Simulation summary

crystal  space group  method  mean net atomic charge of C from Bader analysis [e]  mean net atomic charge of H from Bader analysis [e]  mean net atomic charge of O from Bader analysis [e]  mean net atomic charge of N from Bader analysis [e]  mean net atomic charge of Br from Bader analysis [e]
triclinic C22H26Br2N2O2  P-1  r²SCAN+rVV10  0.15  0.07  -1.22  -1.28  -0.11